Calculated properties

| formula | symmetry | method | remark | result |
|---|---|---|---|---|
| LiAc₄AgO₈ | Cmmm | r2SCAN shifted to the HSE06 gap | - | calculated optical absorption onset relative to E_g 0.41 eV; photon energy hν at the 10 per micron onset of direct absorption 3.42 eV; direct absorption coefficient at 589 nm 0.22 per μm; maximum theoretical PV efficiency for a 0.5-micrometer-thick absorber (direct absorption only) 14.2 % |
| Ag₂NiFeF₇ | Imma | r2SCAN+U shifted to the HSE06 gap | - | calculated optical absorption onset relative to E_g 0.13 eV; photon energy hν at the 10 per micron onset of direct absorption 5.45 eV; direct absorption coefficient at 589 nm 0.00 per μm; maximum theoretical PV efficiency for a 0.5-micrometer-thick absorber (direct absorption only) 8.0 % |
| Fr₂GeTe₃O₁₂ | R3̄m | r2SCAN shifted to the HSE06 gap | - | calculated optical absorption onset relative to E_g 0.77 eV; photon energy hν at the 10 per micron onset of direct absorption 4.36 eV; direct absorption coefficient at 589 nm 0.00 per μm; maximum theoretical PV efficiency for a 0.5-micrometer-thick absorber (direct absorption only) 3.5 % |
| Rb₄CuAgAs₂ | C2/m | r2SCAN+rVV10 shifted to the HSE06 gap | - | calculated optical absorption onset relative to E_g 0.39 eV; photon energy hν at the 10 per micron onset of direct absorption 2.50 eV; direct absorption coefficient at 589 nm 0.49 per μm; maximum theoretical PV efficiency for a 0.5-micrometer-thick absorber (direct absorption only) 18.4 % |
| α-Tb₂S₃ | - | r2SCAN shifted to the HSE06 gap | 4f levels left out | calculated optical absorption onset relative to E_g 0.60 eV; photon energy hν at the 10 per micron onset of direct absorption 3.16 eV; direct absorption coefficient at 589 nm 1.1 per μm; maximum theoretical PV efficiency for a 0.5-micrometer-thick absorber (direct absorption only) 12.7 % |
| Cr2Se2BrCl | Pmm2 | r2SCAN+rVV10 shifted to the HSE06 gap | - | calculated optical absorption onset relative to E_g 0.06 eV; photon energy hν at the 10 per micron onset of direct absorption 1.30 eV; maximum theoretical PV efficiency for a 0.5-micrometer-thick absorber (direct absorption only) 31.1 % |
| K₃LaNp₂Te₆ | C2/m | r2SCAN+rVV10 shifted to the HSE06 gap | - | calculated optical absorption onset relative to E_g 0.48 eV; photon energy hν at the 10 per micron onset of direct absorption 2.28 eV; direct absorption coefficient at 589 nm 5.2 per μm; maximum theoretical PV efficiency for a 0.5-micrometer-thick absorber (direct absorption only) 16.3 % |
| Ca₃CuRhO₆ | C2/c | r2SCAN shifted to the HSE06 gap | - | calculated optical absorption onset relative to E_g 0.16 eV; photon energy hν at the 10 per micron onset of direct absorption 1.65 eV; direct absorption coefficient at 589 nm 19 per μm; maximum theoretical PV efficiency for a 0.5-micrometer-thick absorber (direct absorption only) 26.3 % |
| NbV₃(PO₄)₆ | P1 | r2SCAN+U shifted to the HSE06 gap | - | calculated optical absorption onset relative to E_g 0.00 eV; photon energy hν at the 10 per micron onset of direct absorption 2.13 eV; maximum theoretical PV efficiency for a 0.5-micrometer-thick absorber (direct absorption only) 16.4 % |
| Tb2O2Te | I4/mmm | r2SCAN shifted to the HSE06 gap | 4f levels left out | calculated optical absorption onset relative to E_g 1.19 eV; photon energy hν at the 10 per micron onset of direct absorption 3.11 eV; direct absorption coefficient at 589 nm 0.00 per μm; maximum theoretical PV efficiency for a 0.5-micrometer-thick absorber (direct absorption only) 2.6 % |
| SrCuN | Pnma | r2SCAN shifted to the HSE06 gap | - | calculated optical absorption onset relative to E_g 0.09 eV; photon energy hν at the 10 per micron onset of direct absorption 1.94 eV; direct absorption coefficient at 589 nm 16 per μm; maximum theoretical PV efficiency for a 0.5-micrometer-thick absorber (direct absorption only) 29.9 % |
| CuZrI₆ | C2 | r2SCAN+rVV10 shifted to the HSE06 gap | - | calculated optical absorption onset relative to E_g 0.06 eV; photon energy hν at the 10 per micron onset of direct absorption 1.20 eV; direct absorption coefficient at 589 nm 10 per μm; maximum theoretical PV efficiency for a 0.5-micrometer-thick absorber (direct absorption only) 29.7 % |